When trigonal Pb3Ga3SbSi2O14 (P321, No. 150) is calculated with r²SCAN, the electrons per atom (filled shells, Ga 4p) is 0.8, the band centre from the valence band top (filled shells, Ga 4p) is -4.18 eV, the electrons per atom (filled shells, Sb 5s) is 0.7, the band centre from the valence band top (filled shells, Sb 5s) is -8.23 eV, the electrons per atom (filled shells, Sb 5p) is 1.0 and the band centre from the valence band top (filled shells, Sb 5p) is -4.78 eV.
We ran r2SCAN+rVV10 on monoclinic CsRb2Ge2Br7 (C2/m, No. 12) and found that its electrons per atom (filled shells, Cs 5p) is 6.0, its band centre from the valence band top (filled shells, Cs 5p) is -8.46 eV, its electrons per atom (filled shells, Rb 4p) is 6.0, its band centre from the valence band top (filled shells, Rb 4p) is -11.25 eV, its electrons per atom (filled shells, Ge 4s) is 1.9 and its band centre from the valence band top (filled shells, Ge 4s) is -7.10 eV.
We ran r²SCAN on monoclinic AgRhS2 (P2_1/m, No. 11) and found that its electrons per atom (filled shells, Ag 4d) is 9.8, its band centre from the valence band top (filled shells, Ag 4d) is -3.75 eV, its electrons per atom (filled shells, Rh 4d) is 7.8, its band centre from the valence band top (filled shells, Rh 4d) is -2.42 eV, its electrons per atom (filled shells, S 3p) is 4.5 and its band centre from the valence band top (filled shells, S 3p) is -3.55 eV.
When orthorhombic LaTa4N6 (Cmcm, No. 63) is calculated with r²SCAN, the electrons per atom (filled shells, La 5d) is 1.4, the band centre from the Fermi level (filled shells, La 5d) is -4.71 eV, the electrons per atom (filled shells, La 4f) is 0.3, the band centre from the Fermi level (filled shells, La 4f) is -3.17 eV, the electrons per atom (filled shells, Ta 5d) is 3.1 and the band centre from the Fermi level (filled shells, Ta 5d) is -4.63 eV.
When triclinic GaPO2S2 (P1, No. 1) is calculated with r²SCAN, the electrons per atom (filled shells, Ga 4s) is 0.7, the band centre from the valence band top (filled shells, Ga 4s) is -7.80 eV, the electrons per atom (filled shells, Ga 4p) is 1.0, the band centre from the valence band top (filled shells, Ga 4p) is -4.67 eV, the electrons per atom (filled shells, P 3p) is 1.4 and the band centre from the valence band top (filled shells, P 3p) is -5.73 eV.
When Pt2Sb (C2/m) is calculated with r²SCAN, the electrons per atom (filled shells, Pt 5d) is 9.0, the band centre from the Fermi level (filled shells, Pt 5d) is -3.40 eV, the electrons per atom (filled shells, Sb 5s) is 1.7, the band centre from the Fermi level (filled shells, Sb 5s) is -9.94 eV, the electrons per atom (filled shells, Sb 5p) is 3.1 and the band centre from the Fermi level (filled shells, Sb 5p) is -4.55 eV.
We ran r²SCAN on orthorhombic Rh7Sn3B2 (Cmmm, No. 65) and found that its electrons per atom (filled shells, Rh 4d) is 8.4, its band centre from the Fermi level (filled shells, Rh 4d) is -2.94 eV, its electrons per atom (filled shells, Sn 5s) is 1.3, its band centre from the Fermi level (filled shells, Sn 5s) is -8.56 eV, its electrons per atom (filled shells, Sn 5p) is 2.4 and its band centre from the Fermi level (filled shells, Sn 5p) is -4.42 eV.
When tetragonal Cs2RbCa2F7 (I4/mmm, No. 139) is calculated with r²SCAN, the electrons per atom (filled shells, Cs 5p) is 5.9, the band centre from the valence band top (filled shells, Cs 5p) is -4.82 eV, the electrons per atom (filled shells, Rb 4p) is 6.0, the band centre from the valence band top (filled shells, Rb 4p) is -7.26 eV, the electrons per atom (filled shells, F 2p) is 5.8 and the band centre from the valence band top (filled shells, F 2p) is -0.77 eV.
When orthorhombic Ce2Ru2Al (Cmce, No. 64) is calculated with r²SCAN, the electrons per atom (filled shells, Ce 5d) is 2.5, the band centre from the Fermi level (filled shells, Ce 5d) is -2.34 eV, the electrons per atom (filled shells, Ce 4f) is 1.0, the band centre from the Fermi level (filled shells, Ce 4f) is -1.19 eV, the electrons per atom (filled shells, Ru 4d) is 7.3 and the band centre from the Fermi level (filled shells, Ru 4d) is -2.43 eV.
We ran r2SCAN+U on double perovskite Mn2FeReO6 and found that its electrons per atom (filled shells, Mn 3d) is 5.2, its band centre from the valence band top (filled shells, Mn 3d) is -3.59 eV, its electrons per atom (filled shells, Fe 3d) is 6.1, its band centre from the valence band top (filled shells, Fe 3d) is -4.18 eV, its electrons per atom (filled shells, Re 5d) is 4.1 and its band centre from the valence band top (filled shells, Re 5d) is -5.94 eV.
We ran r²SCAN on monoclinic NiAl (C2/m, No. 12) and found that its electrons per atom (filled shells, Ni 3d) is 8.9, its band centre from the Fermi level (filled shells, Ni 3d) is -2.23 eV, its electrons per atom (filled shells, Al 3p) is 2.4 and its band centre from the Fermi level (filled shells, Al 3p) is -4.40 eV.
When tetragonal CaCo2N2 (I4/mcm, No. 140) is calculated with r²SCAN, the electrons per atom (filled shells, Co 3d) is 7.6, the band centre from the Fermi level (filled shells, Co 3d) is -2.41 eV, the electrons per atom (filled shells, N 2p) is 4.3 and the band centre from the Fermi level (filled shells, N 2p) is -5.75 eV.
When Tl2Np2O7 (C2/m) is calculated with r2SCAN+U, the electrons per atom (filled shells, Tl 6s) is 1.8, the band centre from the valence band top (filled shells, Tl 6s) is -2.99 eV, the electrons per atom (filled shells, Tl 6p) is 0.5, the band centre from the valence band top (filled shells, Tl 6p) is -3.14 eV, the electrons per atom (filled shells, Np 6d) is 1.7 and the band centre from the valence band top (filled shells, Np 6d) is -3.61 eV.
We ran r²SCAN on orthorhombic EuMg3Ge3 (Cmcm, No. 63) and found that its electrons per atom (filled shells, Eu 5d) is 1.7, its band centre from the Fermi level (filled shells, Eu 5d) is -3.35 eV, its electrons per atom (filled shells, Eu 4f) is 6.9, its band centre from the Fermi level (filled shells, Eu 4f) is -0.45 eV, its electrons per atom (filled shells, Ge 4s) is 1.5 and its band centre from the Fermi level (filled shells, Ge 4s) is -9.10 eV.
When BaLa3Mn4O12 (Pmm2) is calculated with r2SCAN+U, the electrons per atom (filled shells, Ba 5p) is 5.9, the band centre from the Fermi level (filled shells, Ba 5p) is -11.61 eV, the electrons per atom (filled shells, La 5d) is 1.1, the band centre from the Fermi level (filled shells, La 5d) is -4.17 eV, the electrons per atom (filled shells, La 4f) is 0.2 and the band centre from the Fermi level (filled shells, La 4f) is -3.27 eV.
We ran r²SCAN on hexagonal Y2Ni3Ga (P6_3/mmc, No. 194) and found that its electrons per atom (filled shells, Ga 4p) is 2.6 and its band centre from the Fermi level (filled shells, Ga 4p) is -2.88 eV.
We ran r2SCAN+rVV10 on monoclinic Li4MnSn2Se7 (Cc, No. 9) and found that its electrons per atom (filled shells, Mn 3d) is 5.3, its band centre from the valence band top (filled shells, Mn 3d) is -2.35 eV, its electrons per atom (filled shells, Sn 5s) is 1.2, its band centre from the valence band top (filled shells, Sn 5s) is -7.72 eV, its electrons per atom (filled shells, Sn 5p) is 2.0 and its electrons per atom (filled shells, Se 4p) is 4.9.
We ran r2SCAN+rVV10 on tetragonal PuSbOSe2 (P4/nmm, No. 129) and found that its electrons per atom (filled shells, Pu 6d) is 1.4, its band centre from the Fermi level (filled shells, Pu 6d) is -4.59 eV, its electrons per atom (filled shells, Pu 5f) is 5.1, its band centre from the Fermi level (filled shells, Pu 5f) is -1.39 eV, its electrons per atom (filled shells, Sb 5s) is 1.9 and its band centre from the Fermi level (filled shells, Sb 5s) is -9.22 eV.
When Ba3YRh2O9 (P-3m1) is calculated with r²SCAN, the electrons per atom (filled shells, Ba 5p) is 5.9, the band centre from the Fermi level (filled shells, Ba 5p) is -11.47 eV, the electrons per atom (filled shells, Y 4d) is 1.4, the band centre from the Fermi level (filled shells, Y 4d) is -3.61 eV, the electrons per atom (filled shells, Rh 4d) is 6.8 and the band centre from the Fermi level (filled shells, Rh 4d) is -4.09 eV.
When tetragonal WPt9Ga2 (P4/mmm, No. 123) is calculated with r²SCAN, the electrons per atom (filled shells, Ga 4p) is 2.1 and the band centre from the Fermi level (filled shells, Ga 4p) is -5.09 eV.
We ran r2SCAN+rVV10 on triclinic BaYMnSe4 (P-1, No. 2) and found that its electrons per atom (filled shells, Ba 5p) is 6.0, its band centre from the valence band top (filled shells, Ba 5p) is -12.73 eV, its electrons per atom (filled shells, Y 4d) is 1.8, its electrons per atom (filled shells, Mn 3d) is 5.4, its band centre from the valence band top (filled shells, Mn 3d) is -2.68 eV and its electrons per atom (filled shells, Se 4p) is 4.9.
When TaFeP2 (Pnma) is calculated with r²SCAN, the electrons per atom (filled shells, Ta 5d) is 4.2, the band centre from the Fermi level (filled shells, Ta 5d) is -3.64 eV, the electrons per atom (filled shells, Fe 3d) is 6.8, the band centre from the Fermi level (filled shells, Fe 3d) is -2.86 eV, the electrons per atom (filled shells, P 3p) is 3.6 and the band centre from the Fermi level (filled shells, P 3p) is -4.74 eV.
When Er4Ni2InGe4 (C2/m) is calculated with r²SCAN, the electrons per atom (filled shells, Er 5d) is 2.2, the band centre from the Fermi level (filled shells, Er 5d) is -2.67 eV, the electrons per atom (filled shells, Ni 3d) is 8.9, the band centre from the Fermi level (filled shells, Ni 3d) is -2.01 eV, the electrons per atom (filled shells, In 5s) is 1.0 and the band centre from the Fermi level (filled shells, In 5s) is -6.17 eV.
When hexagonal Hf2AgZn6 (P6/mmm, No. 191) is calculated with r²SCAN, the electrons per atom (filled shells, Hf 5d) is 3.8, the band centre from the Fermi level (filled shells, Hf 5d) is -2.06 eV, the electrons per atom (filled shells, Ag 4d) is 9.9, the band centre from the Fermi level (filled shells, Ag 4d) is -5.02 eV, the electrons per atom (filled shells, Zn 3d) is 9.9 and the band centre from the Fermi level (filled shells, Zn 3d) is -7.47 eV.